Task: estimate the r2SCAN result for orthorhombic HfNbB₃ (No. 63).
Answer: maximum ρλ over the transport axes 25.2 ×10⁻¹⁶ Ω m²

Task: estimate the r2SCAN result for tetragonal FeNbN (No. 129).
Answer: maximum ρλ over the transport axes 41.4 ×10⁻¹⁶ Ω m² and degree of spin polarization of the current -45 %

Task: estimate the r2SCAN+rVV10 result for YScSb2 (Pmmn).
Answer: maximum ρλ over the transport axes 64.6 ×10⁻¹⁶ Ω m²

Task: estimate the r2SCAN result for trigonal Hf₂ZrRh₃ (No. 164).
Answer: maximum ρλ over the transport axes 12.2 ×10⁻¹⁶ Ω m²